Crystal  Symmetry  Case  Theory  Remark  Result
Ag12PbMg5Ge6Se24  C2  -  HSEsol  -  net magnetic moment μ 0.00 Bohr magnetons per atom
Se$_3$TeZn$_4$  No. 215  Al-on-Zn substitution  HSE  -  (1+/0) level relative to the valence band maximum 2.11 eV; (1+/0) level's depth below the conduction band minimum 0.02 eV
BaCdGe  No. 194  CB electrons  HSE06 + spin-orbit coupling  -  absolute Seebeck coefficient S(T = 300 K) at doping level N = 1e+18 cm⁻³ -11 μV/K; absolute Seebeck coefficient S(T = 300 K) at doping level N = 1e+19 cm⁻³ -15 μV/K; absolute Seebeck coefficient S(T = 300 K) at doping level N = 1e+20 cm⁻³ -41 μV/K; absolute Seebeck coefficient S(T = 300 K) at doping level N = 1e+21 cm⁻³ -45 μV/K
anti-K2NiF4-type Bi$_2$Ca$_4$O  -  bands: hse06, direction: fastest, kelvin: 300, field: 300, length: 50, screening: 0.145  ensemble Monte Carlo (on r²SCAN's valleys corrected by HSE06, with an input set by hand)  with an input chosen by hand, with imaginary phonons left out  electron ⟨v⟩ over the first 50 nm travelled at F = 300 kV/cm 1.39 10⁷ cm/s; electron mobility parallel to the electric field (Monte Carlo) 130 cm²/Vs
fluorite CaF$_2$(110)/tetragonal CuInS$_2$(110) junction  -  -  r²SCAN+rVV10  -  work of interfacial separation 0.764 J m-2; shortest interatomic distance across the interface 2.15 angstrom; interfacial dipole -1.98 eV
La2PdPtSn4  Amm2  -  r²SCAN  -  distance between the nearest palladium and tin atoms 2.60 angstrom; distance between the nearest platinum and tin atoms 2.60 angstrom; distance between the nearest lanthanum and tin atoms 3.50 angstrom
Cu$_2$Nb$_8$O$_{21}$  No. 12  holes  HSE06 + spin-orbit coupling  The holes are so heavy that they may hop rather than move in bands, which the calculation assumes  maximum S²σ/τ at 300 K 9.3 ×10¹⁰ W/(m K² s); maximum S²σ/τ at 600 K 8.4 ×10¹⁰ W/(m K² s); maximum S²σ/τ at 900 K 6.8 ×10¹⁰ W/(m K² s)
Na$_2$Pb$_2$Se$_2$Te  No. 160  -  r²SCAN+rVV10  -  hydrogenic acceptor level depth E$_A$ − E$_V$ 4.4 meV; effective acceptor Bohr radius a$_A$ 22.2 angstrom; E$_b$ (hydrogenic donor) 1.1 meV; a$_B$* of a hydrogen-like donor 98.4 angstrom; static relative permittivity ε$_r$ screening a point charge 71.0
Fe$_3$Ga  No. 223  -  r²SCAN  -  modulus of elasticity in shear 51.1 GPa; Young's modulus 137 GPa; ν 0.34; density 7.99 g cm⁻³; modulus of hydrostatic compression 144 GPa; elastic anisotropy index Aᵁ 5.3
bcc Na(110)/tetragonal Ir$_3$Si(101) junction  -  -  r²SCAN+rVV10  -  work of interfacial separation 1.69 J m-2; shortest interatomic distance across the interface 2.79 angstrom; work function difference (Na minus Ir$_3$Si) -2.24 eV
GeK$_4$Se$_4$  No. 218  H at an interstitial site  r²SCAN+rVV10 with HSE06 band edges  -  zero-phonon line (ZPL) for hole capture at q = 0 2.06 eV; reorganization energy for hole capture by the q = 0 defect 0.96 eV; avg. phonon energy (h⁺ capture at q = 0) 20 meV; S (Huang–Rhys, lower bound) for h⁺ capture at q = 0 47.2; classical barrier for nonradiative hole capture in charge state 0 0.32 eV; E$_{em}$ (radiative h⁺ capture, initial charge 0) 1.11 eV
BaGeP$_2$  No. 15  -  HSE  -  calculated band-gap energy 1.43 eV